First-principles data

Within r²SCAN, MnGe2 (I4/mcm) is found to have a reflectance (450 nm) of 57 %, a reflectance (550 nm) of 53 %, a reflectance (633 nm) of 55 % and a reflectance (650 nm) of 55 %.

Within r²SCAN, V3Cr3Mn2 (Pmmm) is found to have a reflectance (450 nm) of 54 %, a reflectance (550 nm) of 52 %, a reflectance (633 nm) of 51 % and a reflectance (650 nm) of 51 %.

Within r²SCAN, Ca2Pt4Sn3 (Cmce) is found to have a reflectance (450 nm) of 42 %, a reflectance (550 nm) of 52 %, a reflectance (633 nm) of 61 % and a reflectance (650 nm) of 62 %.

Within r²SCAN, Cu2SnS3 (Cmc21) is found to have a reflectance (450 nm) of 25 %, a reflectance (550 nm) of 30 %, a reflectance (633 nm) of 33 % and a reflectance (650 nm) of 32 %.

Within r²SCAN, IrZnGe (P4/nmm) is found to have a reflectance (450 nm) of 38 %, a reflectance (550 nm) of 45 %, a reflectance (633 nm) of 42 % and a reflectance (650 nm) of 42 %.

Mg4NiPt3 (I4/mmm) was studied in r²SCAN, where its reflectance (450 nm) equals 62 %, its reflectance (550 nm) equals 66 %, its reflectance (633 nm) equals 68 % and its reflectance (650 nm) equals 68 %.

Within r²SCAN, Ti2Ta2NbC5 (R3m) is found to have a reflectance (450 nm) of 38 %, a reflectance (550 nm) of 35 %, a reflectance (633 nm) of 38 % and a reflectance (650 nm) of 40 %.

Within r²SCAN, Au6InGe2 (C2/m) is found to have a reflectance (450 nm) of 72 %, a reflectance (550 nm) of 75 %, a reflectance (633 nm) of 76 % and a reflectance (650 nm) of 76 %.

Within r2SCAN+rVV10, InTeS (Cmcm) is found to have a reflectance (450 nm) of 37 %, a reflectance (550 nm) of 36 %, a reflectance (633 nm) of 31 % and a reflectance (650 nm) of 30 %.

EuTl3 (Pm-3m) was studied in r²SCAN, where its reflectance (450 nm) equals 71 %, its reflectance (550 nm) equals 79 %, its reflectance (633 nm) equals 81 % and its reflectance (650 nm) equals 81 %.

Au2Zn3 (Cmcm) was studied in r²SCAN, where its reflectance (450 nm) equals 66 %, its reflectance (550 nm) equals 68 %, its reflectance (633 nm) equals 75 % and its reflectance (650 nm) equals 75 %.

Within r²SCAN, NaCuZrTeSe2 (Cmcm) is found to have a reflectance (450 nm) of 35 %, a reflectance (550 nm) of 37 %, a reflectance (633 nm) of 38 % and a reflectance (650 nm) of 39 %.

MgRh2Cu (P4/mmm) was studied in r²SCAN, where its reflectance (450 nm) equals 56 %, its reflectance (550 nm) equals 55 %, its reflectance (633 nm) equals 61 % and its reflectance (650 nm) equals 63 %.

Within r²SCAN, Y2IrGa6 (C2/m) is found to have a reflectance (450 nm) of 51 %, a reflectance (550 nm) of 53 %, a reflectance (633 nm) of 54 % and a reflectance (650 nm) of 54 %.

ScRuCu2 (P4/mmm) was studied in r²SCAN, where its reflectance (450 nm) equals 59 %, its reflectance (550 nm) equals 62 %, its reflectance (633 nm) equals 59 % and its reflectance (650 nm) equals 59 %.

Within r2SCAN+rVV10, La4PtTe3 (Cmmm) is found to have a reflectance (450 nm) of 29 %, a reflectance (550 nm) of 20 %, a reflectance (633 nm) of 20 % and a reflectance (650 nm) of 22 %.